Formula  Symmetry  Method  Result
OsSe2  Pa-3, cubic  HSE06+D3  unit cell volume 202.9 Å³; number of formula units Z 4
Hf3ZrN  Pm-3m, cubic  r2SCAN  volume of the conventional unit cell 91.74 Å³; number of atoms in the cell 5
Rb2Na2BaP2  R-3m, rhombohedral  r2SCAN  volume of the conventional unit cell (hexagonal axes, 21 atoms) 650.8 Å³
RaGa2Br6  R3, rhombohedral  r2SCAN+rVV10  unit cell volume (hexagonal axes) 974.7 Å³; number of formula units Z 3